DFT results

PBE+U run on Fe1 Ni1 O6 Si2 in C2/c finished: magnetization M = 0.60 Bohr magnetons per atom
r2SCAN meta-GGA run on Na4FeO4 in P-1 finished: ρ = 2.98 g/cm^3, energy above the convex hull of competing phases = -35 meV atom⁻¹, E_coh = 3.89 eV atom⁻¹
r2SCAN meta-GGA run on Pt2 Re1 in P6₃/mmc finished: ρ = 21.19 g/cm^3, E_coh = 6.36 eV atom⁻¹, DOS(E_F) = 1.03 per eV per atom
DFT (PBEsol) run on Al1 Mo3 in Pm3̄m finished: density of electronic states g(E) within roughly 0.2 eV on either side of the Fermi level = 0.789 states/eV per atom, ⟨v_F⟩ = 4.462 10⁵ m/s, elastic stiffness coefficient c11 = 206.2 GPa, elastic stiffness coefficient c12 = 237.5 GPa, elastic stiffness coefficient c44 = 79.84 GPa, Drude ħω_p (rms average over x, y and z) = 5.844 eV
r2SCAN+rVV10 run on Pb3 Se1 Te2 in P3̄m1 finished: volume = 32.3 Å³/atom
DFT (PBE) run on B4 O12 Si3 in R3 finished: ρ = 1.03 g/cm^3, energy above the convex hull of competing phases = 32 meV atom⁻¹, E_coh = 6.54 eV atom⁻¹
DFT (PBE) run on Sb1 Sc1 in P6₃/mmc, spin-unpolarized finished: ρ = 5.31 g/cm^3, E_coh = 4.35 eV atom⁻¹, DOS(E_F) = 0.22 per eV per atom [experiment: Sb1 Sc1 (Fm-3m): cohesive energy 774 kJ/mol (heats of formation)]
r2SCAN meta-GGA run on Sm3SbO7 in Amm2 finished: electronic contribution to the dielectric constant = 4.07, lowest zone-center optical phonon frequency = 64 cm-1, highest Γ-point phonon frequency including LO–TO splitting = 789 cm-1, average frequency ω_avg of the polar lattice vibrations = 119 cm-1